DFT results

| crystal | symmetry | method | result |
|---|---|---|---|
| InLa3B | Pm-3m | DFT (r2SCAN) | energy above the hull (EAH) 196 meV per atom; cohesive energy Ec 4.35 eV per atom; total density of states (TDOS) at EF 1.05 per eV per atom; γ_band 12.30 mJ/(mol K²); density ρ 5.89 g/cc |
| Ti5Sn3As | P63/mcm | DFT (r2SCAN) | energy above the hull (EAH) 0.0 meV per atom; cohesive energy Ec 4.59 eV per atom; total density of states (TDOS) at EF 0.51 per eV per atom; γ_band 10.71 mJ/(mol K²); density ρ 6.81 g/cc; formation energy with SOC -0.587 eV per atom |
| GaIrRhNb | I-4m2 | DFT (r2SCAN) | energy above the hull (EAH) 11 meV per atom; cohesive energy Ec 6.12 eV per atom; total density of states (TDOS) at EF 0.27 per eV per atom; γ_band 2.52 mJ/(mol K²); density ρ 12.78 g/cc; formation energy with SOC -0.658 eV per atom |
| Au3Ba6Sb | P21/m | DFT (r2SCAN) | energy above the hull (EAH) 41 meV per atom; cohesive energy Ec 3.29 eV per atom; total density of states (TDOS) at EF 0.59 per eV per atom; γ_band 13.9 mJ/(mol K²); density ρ 6.01 g/cc; formation energy with SOC -0.784 eV per atom |
| GaTiCu2 | Fm-3m | DFT (r2SCAN) | energy above the hull (EAH) 19 meV per atom; cohesive energy Ec 4.09 eV per atom; total density of states (TDOS) at EF 0.39 per eV per atom; γ_band 3.68 mJ/(mol K²); density ρ 7.67 g/cc |
| SnLa3 | I4/mmm | DFT (r2SCAN) | energy above the hull (EAH) 39 meV per atom; cohesive energy Ec 4.28 eV per atom; total density of states (TDOS) at EF 1.06 per eV per atom; γ_band 9.96 mJ/(mol K²); density ρ 6.91 g/cc; formation energy with SOC -0.516 eV per atom |
| LaRhSi | P21/c | DFT (r2SCAN) | energy above the hull (EAH) 22 meV per atom; cohesive energy Ec 5.71 eV per atom; total density of states (TDOS) at EF 0.30 per eV per atom; γ_band 2.10 mJ/(mol K²); density ρ 7.00 g/cc |
| Ga5Ag3 | Pmm2 | DFT (r2SCAN) | energy above the hull (EAH) 97 meV per atom; cohesive energy Ec 2.76 eV per atom; total density of states (TDOS) at EF 0.31 per eV per atom; γ_band 5.92 mJ/(mol K²); density ρ 8.06 g/cc |
| Sc3Zr2Bi3 | P63/mcm | DFT (r2SCAN) | energy above the hull (EAH) 36 meV per atom; cohesive energy Ec 4.41 eV per atom; total density of states (TDOS) at EF 0.46 per eV per atom; γ_band 8.64 mJ/(mol K²); density ρ 8.08 g/cc; formation energy with SOC -0.579 eV per atom |
| Al3MnMg2 | Cmcm | DFT (r2SCAN) | energy above the hull (EAH) 0.0 meV per atom; cohesive energy Ec 3.05 eV per atom; total density of states (TDOS) at EF 0.30 per eV per atom; γ_band 4.20 mJ/(mol K²); density ρ 2.97 g/cc |
| Ni8HfY3 | R3m | DFT (r2SCAN) | energy above the hull (EAH) 52 meV per atom; cohesive energy Ec 5.02 eV per atom; total density of states (TDOS) at EF 0.57 per eV per atom; γ_band 16.2 mJ/(mol K²); density ρ 8.65 g/cc; formation energy with SOC -0.363 eV per atom |
| In3RhSc2YGe2 | Amm2 | DFT (r2SCAN) | energy above the hull (EAH) 51 meV per atom; cohesive energy Ec 4.35 eV per atom; total density of states (TDOS) at EF 0.29 per eV per atom; γ_band 6.21 mJ/(mol K²); density ρ 6.94 g/cc |
| VGa2O4 | Imma | DFT (r2SCAN) | energy above the hull (EAH) 73 meV per atom; cohesive energy Ec 5.24 eV per atom; total density of states (TDOS) at EF 0.11 per eV per atom; γ_band 1.89 mJ/(mol K²); density ρ 5.80 g/cc |
| Pd2RuO6 | P42/mnm | DFT (r2SCAN) | energy above the hull (EAH) 7 meV per atom; cohesive energy Ec 4.21 eV per atom; total density of states (TDOS) at EF 0.43 per eV per atom; γ_band 9.18 mJ/(mol K²); density ρ 7.08 g/cc |
| TaCo2S3 | P21/m | r2SCAN+rVV10 | energy above the hull (EAH) 173 meV per atom; cohesive energy Ec 5.24 eV per atom; total density of states (TDOS) at EF 0.03 per eV per atom; γ_band 0.42 mJ/(mol K²); density ρ 6.25 g/cc; formation energy with SOC -0.648 eV per atom |
| BaZr4Te8 | R-3m | r2SCAN+rVV10 | energy above the hull (EAH) 39 meV per atom; cohesive energy Ec 4.74 eV per atom; total density of states (TDOS) at EF 0.38 per eV per atom; γ_band 11.6 mJ/(mol K²); density ρ 5.43 g/cc; formation energy with SOC -1.185 eV per atom |